Calculated properties

| Compound | Symmetry | Theory | Average QTAIM charge of Sr [e] | Average QTAIM charge of Fe [e] | Average QTAIM charge of O [e] | Average QTAIM charge of S [e] |
|---|---|---|---|---|---|---|
| SrFeOS | P2_1/m | r2SCAN meta-GGA | 1.52 | 1.26 | -1.37 | -1.41 |